GaMoMn2 (space group P4/mmm, no. 123) by r²SCAN → magnetic moment at the Mn site 3.41 μ_B, magnetic moment at the Mo site -0.95 μ_B, magnetic moment at the Ga site -0.12 μ_B
V2FeGa (space group F-43m) by r²SCAN → magnetic moment at the Fe site 2.00 μ_B
BiIrSr4 (space group C2/c, no. 15) by r²SCAN → magnetic moment at the Ir site 0.06 μ_B
PuCa4H10 (space group R-3m, no. 166) by r²SCAN → magnetic moment at the Pu site 4.47 μ_B
AgPt2Ni (space group R-3m, no. 166) by r²SCAN → magnetic moment at the Ni site 1.11 μ_B, magnetic moment at the Pt site 0.19 μ_B
Ba4InGa3 (space group Pmm2) by r²SCAN → magnetic moment at the In site 0.07 μ_B
RuSb2O6 (space group P42/mnm, no. 136) by r²SCAN → magnetic moment at the Ru site 0.14 μ_B
ZnFe8Nb3 (space group R3m, no. 160) by r²SCAN → magnetic moment at the Zn site -0.09 μ_B
Pd7Mn (space group Fm-3m, no. 225) by r²SCAN → magnetic moment at the Mn site 4.27 μ_B
ZnAuHf2 (space group P4/mmm, no. 123) by r²SCAN → magnetic moment at the Hf site 0.36 μ_B, magnetic moment at the Au site 0.05 μ_B
PuU3Tl4Se8 (space group R-3m, no. 166) by r²SCAN+rVV10 → magnetic moment at the U site 2.59 μ_B, magnetic moment at the Pu site 4.99 μ_B
Co8CrHf3 (space group R3m, no. 160) by r²SCAN → magnetic moment at the Cr site 3.25 μ_B